Computed values

| compound | space group | functional | specific surface energy of the easiest face in its most favourable termination [J m⁻²] | work function of the most stable termination of the lowest-energy surface [eV] |
|---|---|---|---|---|
| CsLiPt8Cd2In13 | P4/nmm | r²SCAN+rVV10 | 0.19 | 1.44 |